Simulation summary

r2SCAN run on Ag₂MnSb₂S₆ (No. 12) finished: one-dimensional r.m.s. amplitude of vibration of silver atoms at 0 K = 0.048 Å, one-dimensional r.m.s. amplitude of vibration of manganese atoms at 0 K = 0.052 Å, one-dimensional r.m.s. amplitude of vibration of antimony atoms at 0 K = 0.039 Å, one-dimensional r.m.s. amplitude of vibration of sulfur atoms at 0 K = 0.058 Å
r2SCAN+rVV10 run on PtSe₄ (No. 14) finished: calculated energy gap = 0.00 eV
r2SCAN run on Y2Pd3PtGe4 (P-4m2) finished: bandwidth of hyperbolic dispersion = 0.00 eV, average interband ε₂ between 800 and 2500 nm = 30
r2SCAN+U run on Ba₃Fe₂RhO₉ (No. 186), absolute temperature 300 K finished: wavenumber below which modes carry 50% of the heat in a polycrystal with 100 nm grains = 63 cm^-1, wavenumber below which modes carry 90% of the heat in a polycrystal with 100 nm grains = 226 cm^-1
r2SCAN run on m-ZrO₂, Ti_Zr–C_O finished: metastable E(2-/1-) - E_VBM = 2.19 eV
r2SCAN + SOC run on Ba₂SiSe₄ (No. 11), hole transport finished: Seebeck coefficient (1e+18 cm⁻³ doping, 600 K) = 641 μV/K, Seebeck coefficient (1e+19 cm⁻³ doping, 600 K) = 443 μV/K, Seebeck coefficient (1e+20 cm⁻³ doping, 600 K) = 250 μV/K, Seebeck coefficient (1e+21 cm⁻³ doping, 600 K) = 85 μV/K
r2SCAN and r2SCAN+rVV10 run on AgNO₂ (No. 44) finished: high-frequency dielectric constant = 4.15, refractive index n = 2.04, birefringence Δn = 0.512, below-bandgap Fresnel reflectance = 0.117, optical polarizability = 6.26 Å³ per formula unit, highest infrared-active longitudinal optical mode frequency = 1350 cm^-1
r2SCAN with HSE06 band edges run on Zn₃P₂S₈ (No. 118), Va_S center, Wyckoff position 8i (0.03, 0.24, 0.37) (remark: further charges may be stable) finished: E(1+/2+) - E_VBM = 0.38 eV, E_CBM - E(1+/2+) = 3.08 eV, E(0/1+) - E_VBM = 0.69 eV, E_CBM - E(0/1+) = 2.76 eV